- Ca2FeO3Br (#129): r2SCAN unit-cell volume 220.5 Å³, number of atoms in the cell 14
- PdCoTe2Se2 (#10): PBEsol unit-cell volume (6 atoms) 123.5 Å³
- CuGeSiP3 (#9): r2SCAN+rVV10 unit-cell volume 439.4 Å³, number of formula units Z 4, volume per atom 18.31 Å³
- IrRh (#59): PBEsol unit-cell volume (4 atoms) 55.05 Å³
- ZnCd7SeTe7 (#25): PBEsol unit-cell volume 522.4 Å³, number of atoms in the cell 16, volume per atom 32.65 Å³
- La2CoNiGe4 (#38): r2SCAN unit-cell volume (Z = 2) 309.9 Å³
- TiIrPtCo (#47): r2SCAN unit-cell volume (4 atoms) 54.00 Å³, volume per atom 13.50 Å³
- AuCu2In (#119): PBEsol unit-cell volume (Z = 2) 120.7 Å³
- Ca2SnTiO6 (Pmm2): r2SCAN unit-cell volume (10 atoms) 125.1 Å³, volume per atom 12.51 Å³
- CuSiAsO (#160): SevenNet-0 (machine-learned potential) unit-cell volume (hexagonal axes) 198.3 Å³, number of formula units Z 3
- In2Sb2AlP5 (#8): SevenNet-l3i5 (machine-learned potential) (remark: doubtful: it relaxed to a cell whose proportions differ from the given one's by over 8%) unit-cell volume (Z = 2) 525.0 Å³
- InGa2AlAs4 (#38): r2SCAN unit-cell volume (16 atoms) 386.6 Å³
- Cs3RbAu4 (Im-3m): PET-MAD-S 1.6 (machine-learned potential) unit-cell volume 599.7 Å³, number of atoms in the cell 16, volume per atom 37.48 Å³
- Y2Co2In (#127): PET-OMat-S (machine-learned potential) unit-cell volume 200.0 Å³, number of formula units Z 2
- In3Ga2P2As3 (#8): PBEsol unit-cell volume 495.0 Å³, number of atoms in the cell 20
- AuCrO4 (#2): r2SCAN+U unit-cell volume 137.5 Å³, number of formula units Z 2
- ordered Sn0.625Si0.375 (#8): WC unit-cell volume 468.8 Å³, number of atoms in the cell 16, volume per atom 29.30 Å³
- CdAg5 (#216): HISS unit-cell volume 469.0 Å³, number of atoms in the cell 24
- Zr2TiO6 (P42/mnm): HSE06 unit-cell volume (Z = 2) 214.0 Å³
- Sc2HfS5 (#12): r2SCAN+rVV10 unit-cell volume (Z = 2) 351.5 Å³
- LiSi3B (Pnma): r2SCAN unit-cell volume 285.2 Å³, number of formula units Z 4
- Zr2TaGe6 (#21): MACE-MPA-0 (machine-learned potential) unit-cell volume (Z = 2) 311.0 Å³
- Tl2MoBr6 (#12): r2SCAN+U unit-cell volume (18 atoms) 574.2 Å³
- Mo2S3 (molybdenum sesquisulfide) (#11): LAK unit-cell volume 176.8 Å³, number of atoms in the cell 10
- MoPt2Se3Te3 (#156): LDA unit-cell volume (9 atoms) 200.4 Å³, volume per atom 22.26 Å³
- In4Bi2SeS (#119): r2SCAN+D3(BJ) unit-cell volume 428.2 Å³, number of formula units Z 2
- LaPtSnSi (#63): optB86b-vdW unit-cell volume 359.8 Å³, number of atoms in the cell 16
- Ga3AlP3As (#8): PBEsol unit-cell volume (16 atoms) 332.7 Å³
- AgAlS2 (silver aluminum sulfide) (#31): HSE06 unit-cell volume 174.6 Å³, number of atoms in the cell 8, volume per atom 21.82 Å³
- BaCaPI (#160): r2SCAN+rVV10 unit-cell volume (hexagonal axes, Z = 3) 411.2 Å³, volume per atom 34.27 Å³
- ThSi2-type yttrium disilicide (#141): PBEsol unit-cell volume 224.5 Å³, number of atoms in the cell 12
- Ga2Se5 (I4/m): PET-MAD-S 1.6+D3(BJ) (machine-learned potential) unit-cell volume 340.0 Å³, number of formula units Z 2